First-principles data

According to r²SCAN+U, FeTaMoO6 [P42nm] has an isochoric heat capacity (50 K) of 24.3 J/(mol K), an isochoric heat capacity (100 K) of 68.4 J/(mol K), an isochoric heat capacity (200 K) of 135.9 J/(mol K), an isochoric heat capacity (298 K) of 171.0 J/(mol K), an isochoric heat capacity (600 K) of 207.9 J/(mol K) and an isochoric heat capacity (1000 K) of 217.8 J/(mol K).